Simulation summary

## Mg2GeSe4 in I-42m
r2SCAN+SOC results
mean electron effective mass: 0.74 m_e

## C9H10N2OS in P2_1
r2SCAN+rVV10 results
mean electron effective mass: 3.60 m_e

## Pb4SnSe2Te3 in I4mm
mTASK results
mean electron effective mass: 0.56 m_e

## CaCuN in C2/c
r2SCAN meta-GGA results
mean electron effective mass: 0.35 m_e

## Ba7CaIr2O12 in R32
r2SCAN meta-GGA results
mean electron effective mass: 5.20 m_e

## lead magnesium fluoride PbMgF4 in Cmc2_1
r2SCAN meta-GGA results
mean electron effective mass: 0.82 m_e

## Y9InSi3S21 in R3
r2SCAN meta-GGA results
mean electron effective mass: 0.95 m_e

## strontium gallium antimonide Sr3GaSb3 in P2_1/c
r2SCAN+rVV10 results
mean electron effective mass: 0.64 m_e

## cadmium zinc oxide CdZn3O4 in Amm2
TM results
remark: doubtful: the cell isn't fully relaxed
mean electron effective mass: 0.08 m_e

## Ba3NiON2 in P4/mmm
r2SCAN meta-GGA results
mean electron effective mass: 0.69 m_e

## TlCdSbBr6 in P312
rev-vdW-DF2 results
mean electron effective mass: 1.09 m_e

## B-niobium pentoxide
r2SCAN meta-GGA results
mean electron effective mass: 1.40 m_e
experiment: Nb2O5 (α): electron mass = 4 m_e (oxygen-deficient, n-type, Seebeck effect)

## 8H-zinc sulfide, (11-20) biaxial strain, ε = -1.2%
r2SCAN meta-GGA results
mean electron effective mass: 0.20 m_e
experiment: unstrained ZnS (phase not stated): electron mass = 0.28 m_e (300 K)

## barium calcium sulfide BaCaS2 in P4/nmm
r2SCAN+rVV10 results
mean electron effective mass: 0.48 m_e

## potassium lutetium beryllium fluoride KLuBeF6 in P2_1/m
r2SCAN meta-GGA results
mean electron effective mass: 0.61 m_e

## CrS2IO8 in C2/m
r2SCAN+U results
mean electron effective mass: 1.10 m_e

## Cs5AuO2Te in P4/mmm
DFT (PBEsol) results
remark: doubtful
mean electron effective mass: 0.56 m_e

## KMgP3O9 in P-6c2
r2SCAN meta-GGA results
mean electron effective mass: 0.54 m_e

## NiCrO4 in C2/m
r2SCAN+U results
mean electron effective mass: 5.10 m_e

## intermetallic NaBaHgBi in F-43m, +1.5% equibiaxial strain in (111), other strain components zero
vdW-DF-C09 results
remark: doubtful
mean electron effective mass: 0.28 m_e

## Ba4OSe3 in R-3m
DFT (PBEsol) results
mean electron effective mass: 0.42 m_e

## sodium hafnium iodide Na2HfI6 in R-3
r2SCAN+rVV10 results
mean electron effective mass: 2.60 m_e

## K2Pt(PO4)2 in P-3
r2SCAN meta-GGA results
mean electron effective mass: 20.00 m_e

## RaBe(PO4)F in Cc
r2SCAN meta-GGA results
mean electron effective mass: 0.43 m_e